Simulation summary

Formula, Space group, Functional, Result
Au3In3N2Bi2, P4mm, PET-MAD-S 1.6 (machine-learned potential), unit cell volume (Z = 1) 213.9 Å³
PbGaI5, "I-4, no. 82", r²SCAN+rVV10, unit cell volume 577.8 Å³; number of atoms in the cell 14
ice XI (H2O), -, r2SCAN, unit cell volume 243.1 Å³; number of formula units Z 8
SbTeSe4, "P2/m, no. 10", r²SCAN+D3(BJ), unit cell volume (Z = 1) 161.2 Å³
Be2TaVC2, P-6m2, MACE-MPA-0 (machine-learned potential), unit cell volume 50.90 Å³; number of formula units Z 1; volume per atom 8.484 Å³
CuCl, "P4/nmm, no. 129", PBEsol, unit cell volume 76.61 Å³; number of atoms in the cell 4; volume per atom 19.15 Å³
RuN2, Pnnm, TM, unit cell volume (6 atoms) 54.03 Å³
V3Co4Si, "Pmmm, no. 47", r2SCAN, unit cell volume (Z = 1) 93.05 Å³
FeNi5, "P-3m1, no. 164", PBE, unit cell volume (6 atoms) 66.10 Å³; volume per atom 11.02 Å³
SiSe, "Cmc21, no. 36", r²SCAN+rVV10, unit cell volume 195.3 Å³; number of formula units Z 4; volume per atom 24.41 Å³
2H-Au, -, CHGNet 0.3.0 (machine-learned potential), unit cell volume (2 atoms) 36.28 Å³
MgCr2O4, "Cmcm, no. 63", HSEsol, unit cell volume (Z = 4) 253.7 Å³
Ga5AlN4As2, "Cm, no. 8", r2SCAN, unit cell volume 344.8 Å³; number of formula units Z 2
Ga3AlNSb3, "R3m, no. 160", PET-MAD-S 1.6 (machine-learned potential), "unit cell volume (hexagonal axes, Z = 3) 591.1 Å³; volume per atom 24.63 Å³"
Mo2FeAl8, C2/m, r2SCAN, unit cell volume (22 atoms) 321.9 Å³
HfTi4MoSi4, P4/m, MACE-MPA-0 (machine-learned potential), unit cell volume (Z = 1) 154.1 Å³
V2O5, Cmm2, r2SCAN, unit cell volume 175.1 Å³; number of formula units Z 2
Al4N3As, "Cm, no. 8", HISS, unit cell volume 204.8 Å³; number of atoms in the cell 16; volume per atom 12.80 Å³
Pb3GeTeSe3, "Cm, no. 8", PBE, unit cell volume 494.0 Å³; number of formula units Z 2; volume per atom 30.87 Å³
HI, Pnma, PBEsol+D3(BJ), unit cell volume 187.9 Å³; number of atoms in the cell 8
W3ReS8, "Pmm2, no. 25", r²SCAN+D3(BJ)-ATM, unit cell volume (12 atoms) 217.7 Å³
CuNiGe3O8, Cm, PET-OMat-S (machine-learned potential), unit cell volume 278.6 Å³; number of atoms in the cell 26
La2MgNiO6, "R-3, no. 148", r²SCAN+U, "unit cell volume (hexagonal axes, 30 atoms) 342.3 Å³"
Sc5Sb4Se, "I4/m, no. 87", HSEsol, unit cell volume (Z = 2) 470.8 Å³
La2Pd2PSbO2, "P4mm, no. 99", r2SCAN, unit cell volume (8 atoms) 154.7 Å³
LaIr2Zn2, P4/mmm, r2SCAN, unit cell volume (5 atoms) 94.55 Å³
CsTi2(PO4)3, "R-3c, no. 167", HSE06, unit cell volume (hexagonal axes) 1426 Å³; number of formula units Z 6
Na2Cr3Hf4Si3O24, P-1, r2SCAN, unit cell volume (Z = 2) 1126 Å³; volume per atom 15.64 Å³
CaInGe, "P3m1, no. 156", r2SCAN, unit cell volume 77.85 Å³; number of formula units Z 1; volume per atom 25.95 Å³
Ge4Si5C3, "P3m1, no. 156", GFN1-xTB (tight binding), unit cell volume 207.5 Å³; number of atoms in the cell 12
AlB2-type HfB2, P6/mmm, vdW-DF-cx, unit cell volume 29.25 Å³; number of atoms in the cell 3; volume per atom 9.752 Å³
CsCu2IBr2, "Cmcm, no. 63", r²SCAN+rVV10, unit cell volume (24 atoms) 716.6 Å³